Computed values

| Crystal | Space group | System | Theory | Result |
|---|---|---|---|---|
| S1 Sc2 Se2 | C2/m, No. 12 | - | DFT-r2SCAN | Raman shift Δν̃ of the most intense peak 159 cm^-1; integrated intensity of the strongest Raman line as a percentage of the total 24; Raman efficiency (strongest line) 840 ×10⁻⁹ per cm per sr; Raman efficiency summed over all modes 3500 ×10⁻⁹ per cm per sr; mean optical dielectric constant 8.11 |
| Br3 K1 Pb1 | Cmcm, No. 63 | - | r2SCAN+rVV10 shifted to the HSE06 gap | direct absorption onset at α = 1 μm⁻¹ 3.78 eV; calculated absorption onset relative to the band gap 0.17 eV; direct absorption onset at α = 10 μm⁻¹ 4.16 eV; direct contribution to the absorption coefficient at 589 nm 0.00 per μm; η_max of an ideal 0.5 μm thick solar cell (direct transitions only) 0.3 % |
| Ge3 Mg8 Si1 | Pm-3m, No. 221 | neutral Ge monovacancy, 24-atom host supercell, chemical potentials taken from the elemental phases | SevenNet-l3i5 (machine-learned potential) | formation energy 2.02 eV |
| chalcopyrite ZnSnP2 | - | interstitial P | r2SCAN with HSE06 band edges | number of unpaired electrons in the +1 charge state 0.00; number of unpaired electrons in the 0 charge state 1; number of unpaired electrons in the -1 charge state 0.00 |